Computed values

At the r2SCAN+U+rVV10 level, quartz-type GeO₂ shows a unit-cell volume (Z = 3) of 118.6 Å³ and a volume per atom of 13.18 Å³.
According to MACE-MPA-0 (machine-learned potential), NbMoAl6 (Cmmm) has a unit cell volume of 241.5 Å³, a number of formula units Z of 2 and a volume per atom of 15.09 Å³.
According to r²SCAN, Pd6Ag2B (Fm-3m) has a cell volume V of 530.2 Å³ and a number of formula units Z of 4.
At the GGA-PBEsol level, Zr₂TaNbGe₂ (Immm, no. 71) shows a cell volume V of 218.2 Å³ and a number of formula units Z of 2.
According to HSE, WSb₂O₆ (Pc, no. 7) has a conventional cell volume of 260.5 Å³, a number of atoms in the cell of 18 and a volume per atom of 14.47 Å³.
According to DFT-LDA, wurtzite CdTe (P6₃mc, no. 186) has a conventional cell volume (4 atoms) of 130.4 Å³.
At the r2SCAN+SOC level, YIrGa (Pnma, no. 62) shows a conventional cell volume of 227.3 Å³ and a number of atoms in the cell of 12.
According to HSE, Ca₃Al₂In₄ (C2/m, no. 12) (remark: doubtful: this method may have relaxed the cell to another structure than the given one) has a unit cell volume (Z = 2) of 470.9 Å³ and a volume per atom of 26.16 Å³.